Calculated properties

compound; symmetry; theory; result
AlGaLa6Zn4; I4/mmm; DFT (r2SCAN); "unit cell volume 641.9 Å³; number of atoms in the cell 24"
AcMnN2; P1; DFT (r2SCAN); "cell volume V 191.6 Å³; number of formula units Z 3"
AgScSe2; P3m1; DFT (PBEsol); "unit cell volume 91.93 Å³; number of formula units Z 1; volume per atom 22.98 Å³"
CsRb3Te2; P-4m2; SevenNet-0 (machine-learned potential); "unit cell volume (6 atoms) 330.7 Å³; volume per atom 55.11 Å³"
YPS4; I-4; optB88-vdW; unit-cell volume (Z = 2) 278.9 Å³
Mg3N3Ta; Cmcm; LDA+SOC; cell volume V (28 atoms) 352.4 Å³
CuAg5As2S8; C2; DFT (r2SCAN); "unit cell volume 696.0 Å³; number of formula units Z 2; volume per atom 21.75 Å³"
AuBa2Cu; P4/mmm; MS1; volume of the unit cell (4 atoms) 124.6 Å³
NaO10Te4Y; P42/nbc; revPBE; "unit cell volume 1183 Å³; number of formula units Z 4; volume per atom 18.49 Å³"
AuInPd4; Cmmm; HSEsol; unit-cell volume (Z = 2) 186.9 Å³
Zr4RhPt; I422; DFT (r2SCAN); "unit cell volume 240.5 Å³; number of atoms in the cell 12; volume per atom 20.04 Å³"
Ag5F14Fe3; R-3m; hybrid DFT (HSE06); volume of the conventional unit cell (hexagonal axes, 66 atoms) 968.2 Å³
V5MoSi2; P-4m2; r2SCAN+SOC; "unit cell volume (8 atoms) 104.6 Å³; volume per atom 13.08 Å³"
paraelectric lithium tantalate; -; DFT (r2SCAN); "unit cell volume (hexagonal axes) 319.1 Å³; number of atoms in the cell 30"
HfSc2Si; P42/n; DFT (r2SCAN); "cell volume 665.6 Å³; number of atoms in the cell 32"
Co2GaIr; F-43m; MACE-MPA-0 (machine-learned potential); unit-cell volume (16 atoms) 204.9 Å³
hexagonal close-packed palladium; -; PET-OMAD-S (machine-learned potential); conventional cell volume (2 atoms) 29.20 Å³
Heusler InLuPd2; Fm-3m; DFT (PBEsol); "unit cell volume 290.0 Å³; number of atoms in the cell 16"
Rh2Ta5; I4/mmm; DFT (r2SCAN); "unit cell volume 236.6 Å³; number of formula units Z 2"
CdO4TlV; R3; DFT (r2SCAN); "volume of the unit cell (hexagonal axes) 418.9 Å³; number of atoms in the cell 21"
Li2CuAl; R-3m; r2SCAN+rVV10; "cell volume V (hexagonal axes) 328.1 Å³; number of formula units Z 6; volume per atom 13.67 Å³"
ZnSnO3; P4/mbm; MACE-MPA-0 (machine-learned potential); "unit cell volume 121.6 Å³; number of formula units Z 2"
NiRh2S4; Fd-3m; DFT (r2SCAN); "conventional cell volume 902.4 Å³; number of formula units Z 8; volume per atom 16.12 Å³"
α-calcium hydride; -; DFT (r2SCAN); "unit cell volume 142.1 Å³; number of atoms in the cell 12"